First-principles data

compound	symmetry	theory	result
Ba₆PtS₅	C2/m, No. 12	r²SCAN+rVV10	elastic constant (C11) 78.1 GPa; elastic constant (C12) 25.5 GPa; elastic constant (C13) 34.0 GPa; elastic constant (C22) 78.2 GPa; elastic constant (C23) 34.0 GPa; elastic constant (C33) 69.5 GPa
La₄PTe₃	Cmmm, No. 65	r²SCAN+rVV10	mean Bader charge (La) 1.54 e; mean Bader charge (P) -1.96 e; mean Bader charge (Te) -1.40 e